Simulation summary

We ran r2SCAN0 on Eu3S4 (I-43d) and found that its formation energy from the elements is -2.1 eV atom⁻¹. When Ni3InSn5 (No. 12) is calculated with DFT (r2SCAN), the formation energy from the elements is -0.1 eV atom⁻¹. When PbSn3TeSe3 (No. 38) is calculated with DFT (r2SCAN), the formation energy from the elements is -0.4 eV atom⁻¹. When SrPbAlNbO6 (No. 216) is calculated with DFT (r2SCAN), the formation energy from the elements is -2.9 eV atom⁻¹. When cubic BSb is calculated with r2SCAN, corrected for spin-orbit coupling, the formation energy from the elements is 0.3 eV atom⁻¹. When the random-alloy phase of W(Te1−xSx)2 (x = 0.0665) (No. 194) is calculated with r2SCAN+rVV10, the formation energy from the elements is -0.1 eV atom⁻¹. We ran PET-OMat-S+D3(BJ) (machine-learned potential) on LiTlC (F-43m) and found that its formation energy from the elements is 0.7 eV atom⁻¹. We ran DFT (PBEsol) on double perovskite Sr2AlTaO6 (Fm-3m) and found that its formation energy from the elements is -3.2 eV atom⁻¹. We ran DFT (r2SCAN) on YZrCu6 (No. 25) and found that its formation energy from the elements is -0.1 eV atom⁻¹. We ran r2SCAN+U on Zn2Ni3O8 (No. 186) and found that its formation energy from the elements is -1.0 eV atom⁻¹. When La2MnSb4 (P-4m2) is calculated with r2SCAN+rVV10, the formation energy from the elements is -0.9 eV atom⁻¹. When MgInAlS4 (No. 74) is calculated with DFT (r2SCAN), the formation energy from the elements is -1.2 eV atom⁻¹. We ran hybrid DFT (HSE06) on NaAg3HfTe4 (No. 215) (remark: doubtful: it includes the strain energy of another functional's geometry) and found that its formation energy from the elements is -0.6 eV atom⁻¹. We ran DFT (r2SCAN) on the random-alloy phase of Y3In3WO12 (No. 148) and found that its formation energy from the elements is -2.8 eV atom⁻¹. We ran DFT (PBEsol) on La2Pd3AgP4 (No. 115) and found that its formation energy from the elements is -1.0 eV atom⁻¹. We ran r2SCAN+U on Li4Cr3(CO3)6 (No. 2) and found that its formation energy from the elements is -1.9 eV atom⁻¹. When CaMg2N2 (No. 164) is calculated with hybrid DFT (HSE06), the formation energy from the elements is -0.8 eV atom⁻¹. When Cs2U2ZrSe6 (No. 12) is calculated with r2SCAN+rVV10, the formation energy from the elements is -1.6 eV atom⁻¹. We ran DFT (PBEsol) on Cd2GeSiAs4 (P1) and found that its formation energy from the elements is 0.0 eV atom⁻¹. We ran DFT (r2SCAN) on Rh5Pt6In (No. 65) and found that its formation energy from the elements is -0.1 eV atom⁻¹. We ran hybrid DFT (HSE06) on CaLaSi2 (Amm2) and found that its formation energy from the elements is -0.7 eV atom⁻¹. We ran DFT (r2SCAN) on Y3ZnAl2 (No. 123) and found that its formation energy from the elements is -0.5 eV atom⁻¹. We ran OFR2 on MgGeSbAs (P1) (remark: doubtful: it includes the strain energy of another functional's geometry) and found that its formation energy from the elements is -0.1 eV atom⁻¹. We ran DFT (r2SCAN) on La2AlSn2 (No. 12) and found that its formation energy from the elements is -0.8 eV atom⁻¹. We ran DFT (r2SCAN) on Zr2Ni9Zn (No. 123) and found that its formation energy from the elements is -0.3 eV atom⁻¹. We ran DFT (r2SCAN) on ReCoCu2AuGe (No. 51) and found that its formation energy from the elements is 0.0 eV atom⁻¹. We ran DFT (r2SCAN) on Zr2Ta3Ge4 (No. 62) and found that its formation energy from the elements is -0.7 eV atom⁻¹. When SrAl3B (No. 47) is calculated with DFT (r2SCAN), the formation energy from the elements is -0.3 eV atom⁻¹. When TlSe-type TlInTe2 is calculated with r2SCANh, the formation energy from the elements is -0.5 eV atom⁻¹. When Ti4CuAlC2 (No. 187) is calculated with DFT (r2SCAN), the formation energy from the elements is -0.6 eV atom⁻¹. When Ag2SbAlS4 (No. 82) is calculated with hybrid DFT (HSE06), the formation energy from the elements is -0.5 eV atom⁻¹. We ran DFT (PBEsol) on VTiCN (No. 160) and found that its formation energy from the elements is -1.2 eV atom⁻¹.